Simulation summary

Q: What does r²SCAN, of the electrons alone, at long wavelengths give for Sr<sub>4</sub>Ti<sub>3</sub>O<sub>10</sub> (space group #139)?
A: The double refraction is 0.038 and the refraction index is 2.256.

Task: estimate the r²SCANh, of the electrons alone, at long wavelengths result for HgLiPO4 (space group P-42_1m).
Answer: double refraction 0.139 and refraction index 1.776

Q: What does r²SCAN, of the electrons alone, at long wavelengths give for Sr<sub>2</sub>Mg<sub>2</sub>O(BO<sub>3</sub>)<sub>2</sub> (space group #166)?
A: The double refraction is 0.119 and the refraction index is 1.605.

Task: estimate the HSE06, on the structure from r²SCAN+U, of the electrons alone, at long wavelengths result for Na2MgMnF6 (space group R3).
Answer: double refraction 0.001 and refraction index 1.396

Task: estimate the r²SCANh, of the electrons alone, at long wavelengths result for BaErAgS<sub>3</sub> (space group #12).
Answer: double refraction 0.026 and refraction index 2.385

Task: estimate the r²SCANh, of the electrons alone, at long wavelengths result for cubic lanthanum aluminate (space group #221).
Answer: double refraction 0.000 and refraction index 2.061
In experiments on LaAlO3 (phase not stated), the refractive index is 4.98 (at 299792 nm, at 1 THz).

Task: estimate the r²SCANh, of the electrons alone, at long wavelengths result for Bi2Te2O5(TeO3)2 (space group P21/c).
Answer: double refraction 0.062 and refraction index 2.173
In experiments on Bi2Te2O5(TeO3)2 (chekhovichite, P21), the refractive index is 2.5 (at 589 nm, middle principal value).

Q: What does HSE06, of the electrons alone, at long wavelengths give for MgCd<sub>2</sub>S<sub>3</sub> (space group #36)?
A: The double refraction is 0.017 and the refraction index is 2.139.